{"compound": "Na₃TbHfO₅", "space_group": "P2₁/c", "method": "r2SCAN meta-GGA", "volume [Å³/atom]": 13}
{"compound": "PdAs₂O₆ (palladium metaarsenate)", "space_group": "P3̄1m", "method": "r2SCAN meta-GGA", "volume [Å³/atom]": 11}